r²SCAN predicts that orthorhombic dimanganese boride(111) has a specific surface energy of 2.70 J m-2. r²SCAN predicts that HfMo7(011) (No. 12) has a specific surface energy of 2.84 J m-2. r2SCAN+rVV10 gives Ag2CuAsSe4(123) (No. 82) a specific surface energy of 0.45 J m-2. r²SCAN predicts that Gd24YGa7O48(021) (No. 8) has a specific surface energy of 1.02 J m-2. r²SCAN predicts that Sm4AsS3(31-1) (No. 12) has a specific surface energy of 0.69 J m-2. r²SCAN predicts that the (111) surface of Tl2W2O7 (P-1) has a specific surface energy of 0.28 J m-2. PET-OMat-S (machine-learned potential) gives Nb6Mn7(10-11) (No. 166) (4.1 Å film) a specific surface energy of 2.73 J m-2. r²SCAN predicts that SrPd2Au4(312) (No. 139) has a specific surface energy of 1.04 J m-2. SevenNet-l3i5 (machine-learned potential) predicts that the (110) surface of RhPSe (P213) (8.2 Å film) has a specific surface energy of 1.23 J m-2. r2SCAN+rVV10 gives Mg2Hg2CdSe5(101) (No. 119) a specific surface energy of 0.52 J m-2. r2SCAN+rVV10 gives CrB-type ZrAl(100) a specific surface energy of 2.06 J m-2. r²SCAN predicts that the (101) surface of Sr5Ag2Zn (I4/mcm) (ending in half a plane of Sr over Sr and Ag) has a specific surface energy of 0.50 J m-2. r²SCAN gives PrNiGe3(100) (No. 65) (no spin) a specific surface energy of 1.22 J m-2. r²SCAN predicts that CeMgZr3N6(010) (No. 11) (remark: may be polar) has a specific surface energy of 1.75 J m-2. r2SCAN+rVV10 predicts that the (301) surface of TlGeTe2 (I4/mcm) has a specific surface energy of 0.33 J m-2. r²SCAN gives YGaF6(110) (No. 225) (terminated by 2 F, with YGaF2 beneath) a specific surface energy of 1.24 J m-2. r²SCAN gives the (110) surface of Ba8HfTi7O24 (I4mm) a specific surface energy of 1.36 J m-2. r²SCAN predicts that LiZnAlAs2(112) (No. 115) has a specific surface energy of 0.63 J m-2. r²SCAN gives ZrNb7(21-31) (No. 166) a specific surface energy of 2.18 J m-2. r2SCAN+rVV10 gives ternary skutterudite Ge3Ir2S3(10-11) (No. 148) a specific surface energy of 1.33 J m-2. GGA-PBEsol predicts that ordered Ga0.5Al0.5Bi(110) (No. 122) (4.5 Å film) has a specific surface energy of 0.38 J m-2. r²SCAN predicts that Zr5TaC6(131) (No. 12) has a specific surface energy of 1.65 J m-2. r²SCAN predicts that BaCdPF(102) (No. 129) has a specific surface energy of 0.52 J m-2. r²SCAN predicts that SmCrB4(211) (No. 55) (terminated by 2 B, with SmCrB2 beneath) has a specific surface energy of 2.42 J m-2.